| Crystal | Symmetry | Functional | Result |
|---|---|---|---|
| CuF8Na2Zn | Cmmm, no. 65 | DFT-r2SCAN | sodium electric field gradient (V_zz) -0.84 ×10²¹ V/m²; asymmetry parameter η of the Na EFG tensor 0.18; magnitude of the Na quadrupole coupling constant 2.12 MHz; highest zero-field quadrupole resonance frequency of the Na nuclei 1.07 MHz; copper electric field gradient (V_zz) -0.98 ×10²¹ V/m²; asymmetry parameter η of the Cu EFG tensor 0.91 |
| HfRhTe4 | P2/m, no. 10 | r²SCAN+rVV10 | rhodium electric field gradient (V_zz) 3.80 ×10²¹ V/m²; asymmetry parameter η of the Rh EFG tensor 0.18; hafnium electric field gradient (V_zz) -16.2 ×10²¹ V/m²; asymmetry parameter η of the Hf EFG tensor 0.01; magnitude of the Hf quadrupole coupling constant 1318 MHz; highest zero-field quadrupole resonance frequency of the Hf nuclei 283 MHz |
| AlNi4Si | Pmc21, no. 26 | DFT-r2SCAN | aluminum electric field gradient (V_zz) 1.25 ×10²¹ V/m²; asymmetry parameter η of the Al EFG tensor 0.27; magnitude of the Al quadrupole coupling constant 4.42 MHz; highest zero-field quadrupole resonance frequency of the Al nuclei 1.31 MHz; silicon electric field gradient (V_zz) 2.83 ×10²¹ V/m²; asymmetry parameter η of the Si EFG tensor 0.10 |
| NiPd2Se6 | C2/m | r²SCAN+rVV10 | nickel electric field gradient (V_zz) -1.02 ×10²¹ V/m²; asymmetry parameter η of the Ni EFG tensor 0.50; magnitude of the Ni quadrupole coupling constant 3.99 MHz; highest zero-field quadrupole resonance frequency of the Ni nuclei 2.08 MHz |
| PbZnCoF6 | P-31c | r²SCAN+U | cobalt electric field gradient (V_zz) 9.64 ×10²¹ V/m²; asymmetry parameter η of the Co EFG tensor 0.00; magnitude of the Co quadrupole coupling constant 97.9 MHz; highest zero-field quadrupole resonance frequency of the Co nuclei 21.0 MHz; fluorine electric field gradient (V_zz) -6.19 ×10²¹ V/m²; asymmetry parameter η of the F EFG tensor 0.07 |
| Ag2F8KSn | P2/m, no. 10 | DFT-r2SCAN | potassium electric field gradient (V_zz) 2.09 ×10²¹ V/m²; asymmetry parameter η of the K EFG tensor 0.80; magnitude of the K quadrupole coupling constant 3.04 MHz; highest zero-field quadrupole resonance frequency of the K nuclei 1.68 MHz; silver electric field gradient (V_zz) 8.65 ×10²¹ V/m²; asymmetry parameter η of the Ag EFG tensor 0.72 |
| Bi2CuPt7Sb2 | I4/mmm, no. 139 | DFT-r2SCAN | copper electric field gradient (V_zz) -0.37 ×10²¹ V/m²; asymmetry parameter η of the Cu EFG tensor 0.00; magnitude of the Cu quadrupole coupling constant 1.99 MHz; highest zero-field quadrupole resonance frequency of the Cu nuclei 0.993 MHz; bismuth electric field gradient (V_zz) -12.8 ×10²¹ V/m²; asymmetry parameter η of the Bi EFG tensor 0.00 |
| I4In2Sr | C2/m, no. 12 | r²SCAN+rVV10 | strontium electric field gradient (V_zz) -2.35 ×10²¹ V/m²; asymmetry parameter η of the Sr EFG tensor 0.44; magnitude of the Sr quadrupole coupling constant 17.3 MHz; highest zero-field quadrupole resonance frequency of the Sr nuclei 2.84 MHz; indium electric field gradient (V_zz) 1.24 ×10²¹ V/m²; asymmetry parameter η of the In EFG tensor 0.98 |
| AlFe2Pt5 | Pbam, no. 55 | DFT-r2SCAN | iron electric field gradient (V_zz) 5.09 ×10²¹ V/m²; asymmetry parameter η of the Fe EFG tensor 0.45; aluminum electric field gradient (V_zz) 1.85 ×10²¹ V/m²; asymmetry parameter η of the Al EFG tensor 0.10; magnitude of the Al quadrupole coupling constant 6.57 MHz; highest zero-field quadrupole resonance frequency of the Al nuclei 1.97 MHz |
| NiSeSn | Pca21, no. 29 | DFT-r2SCAN | nickel electric field gradient (V_zz) -2.05 ×10²¹ V/m²; asymmetry parameter η of the Ni EFG tensor 0.37; magnitude of the Ni quadrupole coupling constant 8.04 MHz; highest zero-field quadrupole resonance frequency of the Ni nuclei 4.11 MHz; tin electric field gradient (V_zz) 16.5 ×10²¹ V/m²; asymmetry parameter η of the Sn EFG tensor 0.33 |
| Ni2NbGa | P63/mmc | DFT-r2SCAN | nickel electric field gradient (V_zz) 0.16 ×10²¹ V/m²; asymmetry parameter η of the Ni EFG tensor 0.00; magnitude of the Ni quadrupole coupling constant 0.642 MHz; highest zero-field quadrupole resonance frequency of the Ni nuclei 0.321 MHz; niobium electric field gradient (V_zz) -8.35 ×10²¹ V/m²; asymmetry parameter η of the Nb EFG tensor 0.00 |
| BaYCuSeS2 | Cmcm | DFT-r2SCAN | barium electric field gradient (V_zz) 3.22 ×10²¹ V/m²; asymmetry parameter η of the Ba EFG tensor 0.44; magnitude of the Ba quadrupole coupling constant 18.4 MHz; highest zero-field quadrupole resonance frequency of the Ba nuclei 9.48 MHz; yttrium electric field gradient (V_zz) -1.78 ×10²¹ V/m²; asymmetry parameter η of the Y EFG tensor 0.15 |
| Ba2Ga3Rh | P63/mmc, no. 194 | DFT-r2SCAN | barium electric field gradient (V_zz) 4.45 ×10²¹ V/m²; asymmetry parameter η of the Ba EFG tensor 0.00; magnitude of the Ba quadrupole coupling constant 25.4 MHz; highest zero-field quadrupole resonance frequency of the Ba nuclei 12.7 MHz; rhodium electric field gradient (V_zz) -5.94 ×10²¹ V/m²; asymmetry parameter η of the Rh EFG tensor 0.00 |
| NaS7SiSm3 | P63, no. 173 | DFT-r2SCAN | sodium electric field gradient (V_zz) 0.48 ×10²¹ V/m²; asymmetry parameter η of the Na EFG tensor 0.00; magnitude of the Na quadrupole coupling constant 1.20 MHz; highest zero-field quadrupole resonance frequency of the Na nuclei 0.600 MHz; silicon electric field gradient (V_zz) -1.01 ×10²¹ V/m²; asymmetry parameter η of the Si EFG tensor 0.00 |
| Au2Ba3 | R-3c, no. 167 | DFT-r2SCAN | barium electric field gradient (V_zz) 5.65 ×10²¹ V/m²; asymmetry parameter η of the Ba EFG tensor 0.49; magnitude of the Ba quadrupole coupling constant 32.3 MHz; highest zero-field quadrupole resonance frequency of the Ba nuclei 16.8 MHz |
| CGeMo2 | P63/mmc, no. 194 | DFT-r2SCAN | molybdenum electric field gradient (V_zz) 0.39 ×10²¹ V/m²; asymmetry parameter η of the Mo EFG tensor 0.00; magnitude of the Mo quadrupole coupling constant 0.205 MHz; highest zero-field quadrupole resonance frequency of the Mo nuclei 0.061 MHz; germanium electric field gradient (V_zz) -15.5 ×10²¹ V/m²; asymmetry parameter η of the Ge EFG tensor 0.00 |
| BaCaO8Se2 | R-3, no. 148 | DFT-r2SCAN | barium electric field gradient (V_zz) -0.99 ×10²¹ V/m²; asymmetry parameter η of the Ba EFG tensor 0.00; magnitude of the Ba quadrupole coupling constant 5.64 MHz; highest zero-field quadrupole resonance frequency of the Ba nuclei 2.82 MHz; calcium electric field gradient (V_zz) -0.84 ×10²¹ V/m²; asymmetry parameter η of the Ca EFG tensor 0.00 |
| Ga2PdPtSr | P4/nmm, no. 129 | DFT-r2SCAN | strontium electric field gradient (V_zz) 0.69 ×10²¹ V/m²; asymmetry parameter η of the Sr EFG tensor 0.00; magnitude of the Sr quadrupole coupling constant 5.07 MHz; highest zero-field quadrupole resonance frequency of the Sr nuclei 0.845 MHz; palladium electric field gradient (V_zz) -3.25 ×10²¹ V/m²; asymmetry parameter η of the Pd EFG tensor 0.00 |
| Cl2F16O8Pb9 | R-3, no. 148 | r²SCAN+rVV10 | chlorine electric field gradient (V_zz) 0.46 ×10²¹ V/m²; asymmetry parameter η of the Cl EFG tensor 0.00; magnitude of the Cl quadrupole coupling constant 0.915 MHz; highest zero-field quadrupole resonance frequency of the Cl nuclei 0.458 MHz |
| FeRhV2 | Pmma, no. 51 | DFT-r2SCAN | iron electric field gradient (V_zz) 1.26 ×10²¹ V/m²; asymmetry parameter η of the Fe EFG tensor 0.44; rhodium electric field gradient (V_zz) 2.97 ×10²¹ V/m²; asymmetry parameter η of the Rh EFG tensor 0.27 |
| SrAg4Al9 | I4/mcm | DFT-r2SCAN | strontium electric field gradient (V_zz) 0.92 ×10²¹ V/m²; asymmetry parameter η of the Sr EFG tensor 0.00; magnitude of the Sr quadrupole coupling constant 6.81 MHz; highest zero-field quadrupole resonance frequency of the Sr nuclei 1.14 MHz; silver electric field gradient (V_zz) -3.73 ×10²¹ V/m²; asymmetry parameter η of the Ag EFG tensor 0.76 |
| AgGe4Rb3 | Pmmn, no. 59 | DFT-r2SCAN | silver electric field gradient (V_zz) -19.5 ×10²¹ V/m²; asymmetry parameter η of the Ag EFG tensor 0.09 |
| CNiPdY2 | P4/mmm, no. 123 | DFT-r2SCAN | carbon electric field gradient (V_zz) -2.23 ×10²¹ V/m²; asymmetry parameter η of the C EFG tensor 0.00 |
| Ba2Cd | I4/mmm, no. 139 | r²SCAN+rVV10 | barium electric field gradient (V_zz) 0.59 ×10²¹ V/m²; asymmetry parameter η of the Ba EFG tensor 0.00; magnitude of the Ba quadrupole coupling constant 3.37 MHz; highest zero-field quadrupole resonance frequency of the Ba nuclei 1.69 MHz; cadmium electric field gradient (V_zz) 1.27 ×10²¹ V/m²; asymmetry parameter η of the Cd EFG tensor 0.00 |